DFT-PBEsol run on Ga2NAs (space group R3m), at 6 GPa (remark: doubtful: two programs disagree under PBEsol) finished: resistivity times mean free path, ρλ (along c) = 77.61 10⁻¹⁶ Ω m²
DFT-PBEsol run on ordered Nb0.75Ta0.25Ti (space group P4/mmm) finished: calculated band gap = 0.00 eV
DFT-HSE06 run on AgAl3As2Te2 (space group P-4m2), Ni on Al's site, site 1d at 0 0 0.5 (remark: further charges may be stable) finished: transition level above valence band (-1/-2) = 1.11 eV, transition level below conduction band (-1/-2) = 0.43 eV
r2SCAN and r2SCAN+rVV10 run on elemental selenium (Se) (space group C2221) (remark: signs depend on the cell's orientation) finished: ions' part of the Pockels coefficient (r63) = -0.60 pm/V, ions' part of the Pockels coefficient (r41) = -0.49 pm/V, ions' part of the Pockels coefficient (r52) = -0.67 pm/V